silver cadmium iodide [P-42m] | r2SCAN | cell volume 269.1 Å³ | number of atoms in the cell 7 | volume per atom 38.44 Å³
Nb3Ru4Cu [I4/mmm] | PET-OMat-S (machine-learned potential) | cell volume 245.9 Å³ | number of atoms in the cell 16
PbGeBrF3 [P3m1] | r2SCAN | cell volume (Z = 1) 126.7 Å³
silver indium selenide [Pmn21] | MS0 | cell volume 226.4 Å³ | number of formula units Z 2 | volume per atom 28.30 Å³
Na3CaYSe4 [P-43m] | PBE | cell volume (Z = 1) 282.2 Å³
CsBaSb [P63/mmc] | r2SCAN | cell volume (Z = 2) 255.2 Å³ | volume per atom 42.53 Å³
KRbAu2 [Fm-3m] | r²SCAN+rVV10 | cell volume 499.0 Å³ | number of atoms in the cell 16
Ta2VO6 [P42/mnm] | r2SCAN (remark: not the ground state) | cell volume (Z = 2) 208.4 Å³
CdGa4P4Se [R3m] | HISS | cell volume (hexagonal axes, 30 atoms) 640.9 Å³
Cr2O3F3 [R3] | r²SCAN+U | cell volume (hexagonal axes) 266.6 Å³ | number of atoms in the cell 24
Co2Pt3Si10 [I4/mmm] | SevenNet-l3i5 (machine-learned potential) | cell volume (Z = 2) 440.9 Å³ | volume per atom 14.70 Å³
TlCrS2 [R-3m] | PBEsol (remark: not the ground state) | cell volume (hexagonal axes) 251.5 Å³ | number of formula units Z 3